First-principles data

Within r²SCAN+rVV10, NdTe2Se (No. 63) is found to have a unit cell volume of 464.6 Å³ and a number of formula units Z of 4.
RaMnO2 (No. 63) was studied in r²SCAN+rVV10, where its unit-cell volume (Z = 8) equals 527.4 Å³ and its volume per atom equals 16.48 Å³.
EuTiSbO6 (No. 149) was studied in r²SCAN, where its unit cell volume (9 atoms) equals 116.2 Å³.
Within MACE-MPA-0 (machine-learned potential), Ba2PbHfO6 (No. 225) is found to have a unit-cell volume (Z = 4) of 623.1 Å³.
Ti2V3S6 (No. 148) was studied in r²SCAN, where its conventional cell volume (hexagonal axes, Z = 3) equals 549.4 Å³.
SrCu2TiS4 (No. 17) was studied in r²SCAN+rVV10, where its unit cell volume (16 atoms) equals 353.4 Å³.
Within MACE-MPA-0 (machine-learned potential), SrCaHfAlO6 (F-43m) is found to have a volume of the unit cell (Z = 4) of 495.4 Å³ and a volume per atom of 12.38 Å³.
PtAuSnGe7 (P1) was studied in PET-OMat-S (machine-learned potential), where its cell volume equals 198.7 Å³ and its number of formula units Z equals 1.
Within r²SCAN+rVV10, CuAs10 (P-1) is found to have a volume of the conventional unit cell (Z = 4) of 1070 Å³.
Within GGA-PBEsol, YRh2Pb (No. 225) is found to have a unit cell volume (16 atoms) of 292.6 Å³.
Within GGA-PBEsol, LaPt5P (No. 123) is found to have a volume of the conventional unit cell of 118.0 Å³, a number of atoms in the cell of 7 and a volume per atom of 16.86 Å³.
Within revPBE, GeSiO4 (Cmmm) is found to have a unit cell volume of 108.8 Å³, a number of atoms in the cell of 12 and a volume per atom of 9.066 Å³.
Within GGA-PBE, ZnS (P3m1) is found to have a volume of the unit cell (Z = 16) of 646.1 Å³.
Within SevenNet-0 (machine-learned potential), Hf7Mo (No. 123) is found to have a volume of the conventional unit cell (8 atoms) of 172.3 Å³.
Within r²SCAN, LaY2H6 (Immm) is found to have a volume of the unit cell (Z = 2) of 230.9 Å³.
Within PET-OMAD-S (machine-learned potential), Mg2TeSe (P-4m2) is found to have a cell volume V (4 atoms) of 118.4 Å³ and a volume per atom of 29.59 Å³.